DFT results

| Crystal | Symmetry | Theory | Remark | Energy relative to the composition-weighted average of AlN and AlP in their Fm$\bar{3}$m forms [meV atom⁻¹] |
|---|---|---|---|---|
| Al4PN3 | Pm-3m | TM | doubtful: the cell and its end members may not have kept one structure | 554.7 |